* Ca5Se4S (I-4m2, no. 119): HSEsol cell volume 585.2 Å³, number of formula units Z 2, volume per atom 29.26 Å³
* YWN3 (Ia-3, no. 206): r2SCAN meta-GGA conventional cell volume 2141 Å³, number of atoms in the cell 160
* Cu4Zn (C2/m, no. 12): r2SCAN meta-GGA unit-cell volume 118.3 Å³, number of atoms in the cell 10
* CsAgZnCl5 (C2/c): r2SCAN+rVV10 unit cell volume 920.6 Å³, number of atoms in the cell 32
* Na2Mg2FeH8 (Pbam): r2SCAN meta-GGA conventional cell volume 253.2 Å³, number of atoms in the cell 26
* (N2O)(CF4)2(PF5)5 (R3m, no. 160): r2SCAN+rVV10 volume of the conventional unit cell (hexagonal axes, 129 atoms) 1654 Å³
* sodium oxide (Pn-3m, no. 224): DFT (PBE) unit cell volume 131.0 Å³, number of atoms in the cell 6
* Hf7RuO16 (Fm-3m): r2SCAN0 volume of the conventional unit cell (Z = 4) 1004 Å³